Computed values

PBEsol, with HSE06's band energies predicts that Si-I has a valley factor (electrons) of 7.5.